Simulation summary

[GAM] CaV2O6 (C2/m, monoclinic): cell volume (18 atoms) = 275.4 Å³, volume per atom = 15.30 Å³